[r²SCAN with HSE06 band edges] TaInSr2O6 (C2/m), substitutional magnesium impurity at the indium site (remark: further charges may be stable): (2+/0) charge transition level below the CBM = 4.87 eV, (0/1-) charge transition level above the VBM = 0.97 eV, (0/1-) charge transition level below the CBM = 4.76 eV